B3PW91 predicts that Ag2BaF8Ti (P2/m, #10) ((100) plane strained biaxially by +0.75%) has a calculated bandgap energy of 3.97 eV.

r2SCAN+rVV10 gives C12H20N2O2 (C2/c) an effective mass of electrons of 18.00 m0.

DFT (r2SCAN) gives SrBi2InO6 (R3) an In NQCC (absolute value) of 73.3 MHz and a highest pure quadrupole resonance frequency of indium of 12.2 MHz.

r2SCAN + spin-orbit coupling predicts that half-Heusler InLiSi has a spin-orbit split-off energy of 0.10 eV, a magnitude of the valence-band spin splitting of 0.00 meV, a magnitude of the conduction-band spin splitting of 0.00 meV and a SOC-induced spin-splitting parameter α (conduction band) of 0.18 eV Å.